We ran r²SCAN+rVV10 on Ge4Te3Se (space group R3m) and found that its magnetic moment per formula unit is 0.00 μB.

When Th4PdAg (space group I422) is calculated with r²SCAN, the magnetic moment per formula unit is 0.00 μB.

When Hf4BN2 (space group R-3m) is calculated with r²SCAN, the magnetic moment per formula unit is 0.00 μB.

When LiNbTeO6 (space group R3) is calculated with r²SCAN, the magnetic moment per formula unit is 0.00 μB.

We ran PBEsol on TiTaMn4 (space group F-43m) (remark: other calculations of this phase find no net moment) and found that its magnetic moment per formula unit is 2.03 μB.

When Mn5Ga2Ge (space group P4/mmm) is calculated with r²SCAN, the magnetic moment per formula unit is 0.00 μB.

When Mn2Ga3 (space group I4/mmm) is calculated with r²SCAN, the magnetic moment per formula unit is 0.00 μB.

We ran PBE on SmOBr (samarium oxybromide) (space group P4/nmm) (remark: 4f moments left out) and found that its magnetic moment per formula unit is 0.00 μB.

We ran r²SCAN+rVV10 on Rb2Te2 (space group Pbam) and found that its magnetic moment per formula unit is 0.00 μB.

When K3Al12O4N10 (space group I-4m2) is calculated with r²SCAN+rVV10, the magnetic moment per formula unit is 0.00 μB.

When Sc6Au5 (space group Immm) is calculated with r²SCAN, the magnetic moment per formula unit is 0.00 μB.

When hexagonal magnesium boron nitride is calculated with HSE06, the magnetic moment per formula unit is 0.00 μB.

When CeNi2Cu2Al (space group Cmmm) is calculated with r²SCAN (remark: the magnetic order is undecided), the magnetic moment per formula unit is 0.00 μB.

When ScMgAl2 (space group P42/mmc) is calculated with r²SCAN+rVV10, the magnetic moment per formula unit is 0.00 μB.

We ran HSEsol on Bi3MnNb12O36 (space group P1) (remark: the magnetic order is undecided) and found that its magnetic moment per formula unit is 4.00 μB.

We ran HSE06 on LiBO2 (lithium metaborate) (space group Pna21) and found that its magnetic moment per formula unit is 0.00 μB.

We ran r²SCAN on Ba2Bi2O7 (space group Imma) and found that its magnetic moment per formula unit is 0.00 μB.

We ran r²SCAN on NbBi (space group P4/nmm) and found that its magnetic moment per formula unit is 0.00 μB.

We ran r²SCAN on PtHg4 (space group Im-3m) and found that its magnetic moment per formula unit is 0.00 μB.

When MgHfAl (space group Imma) is calculated with r²SCAN, the magnetic moment per formula unit is 0.00 μB.

When Cs3AuCl2 (space group P4/mmm) is calculated with r²SCAN, the magnetic moment per formula unit is 0.00 μB.

We ran BEEF-vdW on Hf2CoMg (space group F-43m) (remark: another spin order may be lower) and found that its magnetic moment per formula unit is 1.00 μB.

When HgZnCrCl4 (space group I-4) is calculated with r²SCAN+U, the magnetic moment per formula unit is 0.00 μB.

We ran LDA+U+SOC on YCuF6 (space group R-3) (remark: other calculations of this phase find no net moment) and found that its magnetic moment per formula unit is 2.00 μB.

When Zr2Nb4Mn12Ga9C9 (space group C2/m) is calculated with PBEsol (remark: the magnetic order is undecided), the magnetic moment per formula unit is 0.00 μB.

We ran r²SCAN on ZrTi2Co (space group Cmcm) and found that its magnetic moment per formula unit is 0.00 μB.

We ran PBE on MgAuSb (space group P63mc) and found that its magnetic moment per formula unit is 0.00 μB.

We ran PBEsol on Cr2Ru3Al (space group P4/mmm) (remark: another spin order may be lower) and found that its magnetic moment per formula unit is 2.86 μB.

When Re3MoSe2Te6 (space group P3m1) is calculated with r²SCAN+rVV10 (remark: another spin order may be lower), the magnetic moment per formula unit is 2.3 μB.

When Sr2Pd (space group C2/m) is calculated with r²SCAN+rVV10, the magnetic moment per formula unit is 0.00 μB.

When Ce2PtIn8 (space group P4/mmm) is calculated with r²SCAN, the magnetic moment per formula unit is 0.00 μB.

When LaMg3Ir (space group P21/m) is calculated with r²SCAN, the magnetic moment per formula unit is 0.00 μB.